Calculated properties

crystal & symmetry & case & functional & room-temperature resistivity [μΩ cm] \\
\hline
HfTi3Ga2N2 & P3m1 & using the HfV3Ga2N2 cell parameters & DFT-PBEsol & 19.0 \\